Task: estimate the r2SCAN meta-GGA result for tetragonal DySe2 (#129).
Answer: reflectance (λ = 450 nm) 17 %, reflectance (λ = 550 nm) 28 %, reflectance (λ = 633 nm) 50 % and reflectance (λ = 650 nm) 53 %

Q: What does r2SCAN meta-GGA give for tetragonal YHf4Rh5 (#123)?
A: The reflectance (λ = 450 nm) is 32 %, the reflectance (λ = 550 nm) is 42 %, the reflectance (λ = 633 nm) is 47 % and the reflectance (λ = 650 nm) is 48 %.

Q: What does r2SCAN meta-GGA give for tetragonal HfSb2 (#129)?
A: The reflectance (λ = 450 nm) is 51 %, the reflectance (λ = 550 nm) is 57 %, the reflectance (λ = 633 nm) is 57 % and the reflectance (λ = 650 nm) is 57 %.

Task: estimate the r2SCAN meta-GGA result for rhombohedral Y4Pd3 (#166).
Answer: reflectance (λ = 450 nm) 37 %, reflectance (λ = 550 nm) 48 %, reflectance (λ = 633 nm) 52 % and reflectance (λ = 650 nm) 54 %

Task: estimate the r2SCAN meta-GGA result for orthorhombic NbRhZn (#44).
Answer: reflectance (λ = 450 nm) 48 %, reflectance (λ = 550 nm) 50 %, reflectance (λ = 633 nm) 53 % and reflectance (λ = 650 nm) 53 %

Task: estimate the r2SCAN meta-GGA result for tetragonal V2NiAl (#123).
Answer: reflectance (λ = 450 nm) 53 %, reflectance (λ = 550 nm) 54 %, reflectance (λ = 633 nm) 55 % and reflectance (λ = 650 nm) 55 %

Q: What does r2SCAN meta-GGA give for triclinic Ag5Zn2In2 (#2)?
A: The reflectance (λ = 450 nm) is 78 %, the reflectance (λ = 550 nm) is 79 %, the reflectance (λ = 633 nm) is 81 % and the reflectance (λ = 650 nm) is 81 %.

Task: estimate the r2SCAN+rVV10 result for tetragonal PuAuBi2 (#129).
Answer: reflectance (λ = 450 nm) 57 %, reflectance (λ = 550 nm) 59 %, reflectance (λ = 633 nm) 58 % and reflectance (λ = 650 nm) 57 %

Q: What does r2SCAN meta-GGA give for tetragonal Ti5Ni4Ru (#123)?
A: The reflectance (λ = 450 nm) is 51 %, the reflectance (λ = 550 nm) is 43 %, the reflectance (λ = 633 nm) is 37 % and the reflectance (λ = 650 nm) is 38 %.

Task: estimate the r2SCAN meta-GGA result for monoclinic LaCu2As2O4Te2 (#12).
Answer: reflectance (λ = 450 nm) 30 %, reflectance (λ = 550 nm) 32 %, reflectance (λ = 633 nm) 31 % and reflectance (λ = 650 nm) 29 %

Q: What does r2SCAN meta-GGA give for tetragonal Mn2Co2RhPtAl2 (#115)?
A: The reflectance (λ = 450 nm) is 47 %, the reflectance (λ = 550 nm) is 48 %, the reflectance (λ = 633 nm) is 45 % and the reflectance (λ = 650 nm) is 45 %.

Q: What does r2SCAN meta-GGA give for monoclinic CaAgAu (#12)?
A: The reflectance (λ = 450 nm) is 63 %, the reflectance (λ = 550 nm) is 65 %, the reflectance (λ = 633 nm) is 58 % and the reflectance (λ = 650 nm) is 57 %.

Q: What does r2SCAN meta-GGA give for tetragonal PdAg2Zn3 (#123)?
A: The reflectance (λ = 450 nm) is 43 %, the reflectance (λ = 550 nm) is 85 %, the reflectance (λ = 633 nm) is 92 % and the reflectance (λ = 650 nm) is 93 %.

Task: estimate the r2SCAN meta-GGA result for orthorhombic Co2Ni3Ir (#65).
Answer: reflectance (λ = 450 nm) 65 %, reflectance (λ = 550 nm) 65 %, reflectance (λ = 633 nm) 66 % and reflectance (λ = 650 nm) 67 %

Q: What does r2SCAN meta-GGA give for hexagonal RhZn5 (#189)?
A: The reflectance (λ = 450 nm) is 44 %, the reflectance (λ = 550 nm) is 51 %, the reflectance (λ = 633 nm) is 63 % and the reflectance (λ = 650 nm) is 64 %.

Q: What does r2SCAN meta-GGA give for tetragonal CoAl2 (#123)?
A: The reflectance (λ = 450 nm) is 34 %, the reflectance (λ = 550 nm) is 29 %, the reflectance (λ = 633 nm) is 30 % and the reflectance (λ = 650 nm) is 32 %.